LaAuSi3 in P2/m / r2SCAN meta-GGA / colour CIELAB (L*) 78 / colour CIELAB (a*) 0.00 / colour CIELAB (b*) 0.00 / colour CIELAB (C*) 0.00